Computed values

Formula	Space group	Method	Result
Ti2MnPt3	P4/mmm	r2SCAN	N(E_F) including spin-orbit coupling 0.42 per eV per atom; cohesive energy with SOC 5.56 eV per atom
AlBi3O6	Cmc21, No. 36	r2SCAN	largest purely electronic Pockels coefficient r_el 0.84 pm/V